First-principles data

| crystal | symmetry | method | total magnetic moment μ_tot excluding 4f electrons [μB per formula unit] | magnetic polarization J with 4f moments omitted [T] | Fermi-level spin polarization in percent (4f moments excluded) |
|---|---|---|---|---|---|
| Tb3Mn2C6 | P63/m, #176 | r2SCAN | 2.91 | 0.24 | -1 |